Calculations on trigonal KSrUBr6 (space group P-31c) with r2SCAN+U yield an absolute value of eQV_zz/h at the strontium nucleus of 9.52 MHz, a highest nuclear quadrupole resonance frequency of strontium of 1.59 MHz, a bromine electric field gradient (V_zz) of -7.46 ×10²¹ V/m², a quadrupole asymmetry parameter for bromine of 0.60, an absolute value of eQV_zz/h at the bromine nucleus of 55.7 MHz and a highest nuclear quadrupole resonance frequency of bromine of 29.5 MHz.

Calculations on tetragonal MgInVO4 (space group P4_122) with r2SCAN+U yield an absolute value of eQV_zz/h at the indium nucleus of 40.9 MHz, a highest nuclear quadrupole resonance frequency of indium of 6.37 MHz, a vanadium electric field gradient (V_zz) of -8.00 ×10²¹ V/m², a quadrupole asymmetry parameter for vanadium of 0.34, an absolute value of eQV_zz/h at the vanadium nucleus of 10.1 MHz and a highest nuclear quadrupole resonance frequency of vanadium of 2.13 MHz.

Calculations on monoclinic BaSrAg (space group C2/m) with DFT (r2SCAN) yield an absolute value of eQV_zz/h at the strontium nucleus of 11.8 MHz, a highest nuclear quadrupole resonance frequency of strontium of 1.89 MHz, a silver electric field gradient (V_zz) of -4.18 ×10²¹ V/m² and a quadrupole asymmetry parameter for silver of 0.58.

With DFT (r2SCAN), we obtain for orthorhombic ordered Hf0.5Ti0.5W7 (space group Cmmm) an absolute value of eQV_zz/h at the titanium nucleus of 4.35 MHz and a highest nuclear quadrupole resonance frequency of titanium of 0.931 MHz.

With DFT (r2SCAN), we obtain for tetragonal KNaO (space group P4/nmm) an absolute value of eQV_zz/h at the sodium nucleus of 0.920 MHz, a highest nuclear quadrupole resonance frequency of sodium of 0.460 MHz, an oxygen electric field gradient (V_zz) of -0.25 ×10²¹ V/m², a quadrupole asymmetry parameter for oxygen of 0.00, an absolute value of eQV_zz/h at the oxygen nucleus of 0.154 MHz and a highest nuclear quadrupole resonance frequency of oxygen of 0.046 MHz.

Calculations on tetragonal Ba2Ca2BiAsO (space group I4mm) with r2SCAN+rVV10 yield an absolute value of eQV_zz/h at the bismuth nucleus of 76.2 MHz, a highest nuclear quadrupole resonance frequency of bismuth of 12.7 MHz, an arsenic electric field gradient (V_zz) of 0.79 ×10²¹ V/m², a quadrupole asymmetry parameter for arsenic of 0.00, an absolute value of eQV_zz/h at the arsenic nucleus of 5.91 MHz and a highest nuclear quadrupole resonance frequency of arsenic of 2.96 MHz.

Calculations on orthorhombic ScGaAl (space group Immm) with DFT (r2SCAN) yield an absolute value of eQV_zz/h at the gallium nucleus of 16.7 MHz, a highest nuclear quadrupole resonance frequency of gallium of 9.05 MHz, an aluminum electric field gradient (V_zz) of 2.10 ×10²¹ V/m², a quadrupole asymmetry parameter for aluminum of 0.32, an absolute value of eQV_zz/h at the aluminum nucleus of 7.45 MHz and a highest nuclear quadrupole resonance frequency of aluminum of 2.19 MHz.

With DFT (r2SCAN), we obtain for Na2S2O8 (space group P-1) an absolute value of eQV_zz/h at the sulfur nucleus of 12.1 MHz and a highest nuclear quadrupole resonance frequency of sulfur of 6.06 MHz.